Simulation summary

Cu12VAs3S16 (space group R3c) | r2SCAN | cell volume (hexagonal axes) 3469 Å³ | number of formula units Z 6
Pb7CaZr8O24 (space group Pm-3m) | PBE | unit cell volume (40 atoms) 584.7 Å³ | volume per atom 14.62 Å³
ytterbium hexaboride (YbB6) (space group Pm-3m) | PBE | unit cell volume (7 atoms) 70.07 Å³
w-boron nitride | PBE | volume of the unit cell 23.88 Å³ | number of formula units Z 2
Sc16Ge7BSe32 (space group P-43m) | HSEsol | cell volume (56 atoms) 1359 Å³
antifluorite Rb2O (space group Fm-3m) | r2SCAN | cell volume 307.2 Å³ | number of formula units Z 4
Ti2SnS4Te2 (space group Cm) | LDA | volume of the conventional unit cell (Z = 2) 407.7 Å³
Ge2HfO4 (space group P42/mbc) | r2SCAN+rVV10 | unit cell volume 429.7 Å³ | number of atoms in the cell 28 | volume per atom 15.35 Å³
V2Ru (space group Cmcm) | SevenNet-0 (machine-learned potential) | unit cell volume 163.1 Å³ | number of formula units Z 4
Sn2CuIn (space group P-6m2) | r2SCAN | cell volume 94.36 Å³ | number of formula units Z 1 | volume per atom 23.59 Å³
cubic rhenium(VI) oxide (space group Pm-3m) | MACE-MPA-0 (machine-learned potential) | conventional cell volume (Z = 1) 54.47 Å³ | volume per atom 13.62 Å³
Nb5V (space group C2/m) | PBEsol | cell volume V 201.5 Å³ | number of atoms in the cell 12
Li4Si2S5O (space group Cm) | r2SCAN | cell volume 422.9 Å³ | number of formula units Z 2
Y5As (space group R-3m) | r2SCAN+D3(BJ)-ATM | cell volume (hexagonal axes) 567.7 Å³ | number of formula units Z 3
Hf3Zr4Sc5Co2Bi4 (space group Amm2) | r2SCAN | unit-cell volume (Z = 2) 787.4 Å³ | volume per atom 21.87 Å³
BaCu2Ga (space group P63/mmc) | r2SCAN | cell volume (8 atoms) 179.7 Å³
SrAg2 (space group Fd-3m) | r2SCAN | volume of the conventional unit cell (24 atoms) 583.7 Å³
ordered PbGe0.4Si0.6 (space group R3m) | r2SCAN | unit cell volume (hexagonal axes) 865.3 Å³ | number of atoms in the cell 30
C12H16CaK2N12O16 (space group C2/m) | r2SCAN+rVV10 | conventional cell volume 1155 Å³ | number of formula units Z 2 | volume per atom 9.790 Å³
ordered Al0.25In0.75N (space group P-43m) | mBEEF | unit cell volume (8 atoms) 113.3 Å³ | volume per atom 14.16 Å³
In2Al4P3As3 (space group P3m1) | r2SCAN+D4 | volume of the conventional unit cell (12 atoms) 278.1 Å³
titanium(IV) oxide (TiO2) (space group Pnma) | Buckingham (force field) (remark: doubtful: it relaxed to a cell whose proportions differ from the given one's by over 8%) | conventional cell volume 205.3 Å³ | number of formula units Z 4
Al2InGaSb4 (space group P-42m) | PBEsol | cell volume (8 atoms) 243.0 Å³ | volume per atom 30.37 Å³
CdCu2ZnO4 (space group P-42m) | HSE06 | unit-cell volume (8 atoms) 94.30 Å³
Ti8GaC4 (space group I4/m) | PBEsol | unit cell volume 338.5 Å³ | number of atoms in the cell 26 | volume per atom 13.02 Å³
TiV (space group P4/nmm) | MEAM (force field) | volume of the unit cell 63.54 Å³ | number of atoms in the cell 4
B2NAs (space group P-4m2) | revTPSS | unit cell volume (4 atoms) 38.19 Å³
tungsten trichloride (WCl3) (space group P63/mcm) | r2SCAN+U+rVV10 | unit cell volume (Z = 2) 201.9 Å³
Zn2Sn2GeO8 (space group C2/m) | PBEsol | volume of the unit cell 338.3 Å³ | number of formula units Z 2
Al2Si2S5O (space group Cm) | BEEF-vdW | unit-cell volume 357.4 Å³ | number of atoms in the cell 20
Ca4SnGeTe6 (space group C2/m) | LDA | volume of the conventional unit cell 714.1 Å³ | number of formula units Z 2
TiWC2 (space group P4/mmm) | PBE | unit cell volume 40.96 Å³ | number of atoms in the cell 4